Simulation summary

C18H15N3O (P-1) / r2SCAN+rVV10 / average volume per atom 8.7 Å³ per atom